Sr$_2$CuWO$_6$ (I4/m, #87) by r²SCAN -> C$_V$ at 50 K 43 J/(mol K), C$_V$ at 100 K 101 J/(mol K), C$_V$ at 200 K 168 J/(mol K), C$_V$ at 298 K 201 J/(mol K), C$_V$ at 600 K 234 J/(mol K), C$_V$ at 1000 K 244 J/(mol K)
NbW$_4$ (I4/mmm, #139) by PBEsol+DMFT -> Sommerfeld constant 3.735 mJ/(mol K²)
Cu6Fe2SnS8 (P-4m2) by r²SCAN -> vibrational entropy S$_{vib}$ at T = 50 K 60 J/(mol K), vibrational entropy S$_{vib}$ at T = 100 K 178 J/(mol K), vibrational entropy S$_{vib}$ at T = 200 K 381 J/(mol K), vibrational entropy S$_{vib}$ at T = 298 K 529 J/(mol K), vibrational entropy S$_{vib}$ at T = 600 K 811 J/(mol K), vibrational entropy S$_{vib}$ at T = 1000 K 1023 J/(mol K)
amorphous Si45B32Al23 oxide by r2SCAN+rVV10 (remark: a learned potential made the glass; the cells have voids) -> vibrational entropy (300 K) 1.70 k_B per atom, vibrational zero-point energy 109 meV/atom